Simulation summary

LiB6N4 (space group P-3m1)
functional: r2SCAN
unit-cell volume: 613.8 Å³
number of atoms in the cell: 66